First-principles data

r2SCAN+rVV10 run on LiHgUCl₆ in P312 finished: largest sphere-integrated spin magnetic moment = 1.13 μB
DFT-r2SCAN run on ScTi3Cu2 in P4mm finished: largest sphere-integrated spin magnetic moment = 0.53 μB
DFT-r2SCAN run on Li₂CrTi₂S₆ in C2/m finished: largest sphere-integrated spin magnetic moment = 2.70 μB
DFT-r2SCAN run on In₂IrO₆ in P4₂/mnm finished: largest sphere-integrated spin magnetic moment = 0.38 μB, stabilization energy of the best altermagnetic state over the best competing magnetic state = -29 meV per magnetic atom
r2SCAN+U run on Cr2Ti3Nb(PO4)6 in P1 finished: largest sphere-integrated spin magnetic moment = 3.24 μB
r2SCAN+rVV10 run on Na3Ba2NpSe6 in C2/m finished: largest sphere-integrated spin magnetic moment = 2.66 μB
DFT-r2SCAN run on Mn₂Pd₅As in Pbam finished: largest sphere-integrated spin magnetic moment = 4.25 μB, stabilization energy of the best altermagnetic state over the best competing magnetic state = -12 meV per magnetic atom
DFT-r2SCAN run on SrRhSbO₆ in P312 finished: largest sphere-integrated spin magnetic moment = 0.91 μB
DFT-r2SCAN run on HfCoNiSn in F4̄3m finished: largest sphere-integrated spin magnetic moment = 1.42 μB
DFT-r2SCAN run on YMn₂GaC in Cmcm finished: largest sphere-integrated spin magnetic moment = 2.55 μB, stabilization energy of the best altermagnetic state over the best competing magnetic state = -127 meV per magnetic atom
DFT-r2SCAN run on Ra2LuAmO6 in Fm-3m finished: largest sphere-integrated spin magnetic moment = 3.99 μB
r2SCAN+U run on Cr₄Zr₃NbF₂₄ in Pm finished: largest sphere-integrated spin magnetic moment = 3.15 μB
DFT-r2SCAN run on Nb₁₄WMn in P4/mmm finished: largest sphere-integrated spin magnetic moment = 3.49 μB
DFT-r2SCAN run on Y₂CoNi₃ in R3̄m finished: largest sphere-integrated spin magnetic moment = 1.42 μB
DFT-r2SCAN run on Y₃Zn₃Ge in Imm2 finished: largest sphere-integrated spin magnetic moment = 0.14 μB
r2SCAN+U run on Ba₃FeSb₂O₉ in C2/m finished: largest sphere-integrated spin magnetic moment = 3.45 μB
r2SCAN+U run on La2FeGeO6 in P-1 finished: largest sphere-integrated spin magnetic moment = 3.41 μB